Computed values

[r2SCAN+rVV10] Pb3Ba5 (P6_3/mcm): largest atom-resolved magnetic moment = 0.19 μ_B, magnetization = 0.05 T, magnitude of the spin polarization at the Fermi level = 50 %, lowest energy among non-FM spin configurations, referenced to FM = 4.2 meV per magnetic atom
[r2SCAN+rVV10] Nb4O5(100)/BeS(110): shortest interatomic distance across the interface = 1.55 Å, interface dipole = -1.72 eV
[r2SCAN meta-GGA] Cu2Cd0.917Mg0.083SiSe4 (Pmn2_1), random solid solution: ΔH_f = -0.49 eV per atom
[HSE06 hybrid DFT] HfZrO4 (hafnium zirconate) (Pc), defect pair of a gallium dopant on a hafnium site and a lanthanum dopant on a zirconium site, ordered alloy structure (remark: the host may rearrange around Ga_Hf–La_Zr(0)): metastable ε(0/-) − E_v = 1.75 eV, metastable E_c − ε(0/-) = 3.83 eV
[HSE06 hybrid DFT] O-W glass (25 at.% W, balance O), silver at an interstitial site, site average (remark: this method missed its lab check; a learned potential made the glass; often inside a band): unrelaxed charge transition level from E_VBM, +1 → +2 in the +1 geometry = -0.17 eV, vertical defect level below E_c, charge state +1 to +2 = 3.91 eV
[r2SCAN meta-GGA] CuSnB2O6 (P-1): dE_g/dP = -25.2 meV/GPa, computed dE_g/d ln V = 3.36 eV, computed volume deformation potential of the minimum direct band gap = 3.38 eV, volume scaling exponent of the magnetic moment = 0.07, bulk modulus under hydrostatic loading = 133 GPa
[DD-RSH-CAM] anatase (titania), silicon at an interstitial site: ZPL energy for hole capture by the +3 charge state = 4.10 eV, reorganisation energy λ for hole capture by a centre of charge +3 = 1.29 eV, avg. phonon energy (h⁺ capture at q = +3) = 92 meV, HR factor S, lower limit (h⁺ capture, charge state +3) = 14.0, free-to-bound emission peak (radiative hole capture, initial q = +3) = 2.81 eV
[SevenNet-0 (machine-learned potential)] Zn2IrMg (P4/mmm): ΔH_f = -0.29 eV per atom